Calculated properties

Q: What does PET-OMAD, quasi-harmonic to first order, on a structure that the potential relaxed and DFT didn't give for LiMg (#221)?
A: The direction-averaged linear CTE at 300 K (MLIP) is 34.2 ppm/K, the mean Grüneisen constant at 300 K using a machine-learned force field is 1.32, the thermal pressure coefficient at 300 K from a machine-learning potential is 2.46 MPa/K, the axial thermal expansivity along a at T = 300 K using a machine-learned force field is 34.2 ppm/K, the linear thermal expansivity parallel to b at T = 300 K (machine-learned force field) is 34.2 ppm/K and the axial thermal expansivity (1/c)(dc/dT) at 300 K from an ML potential is 34.2 ppm/K.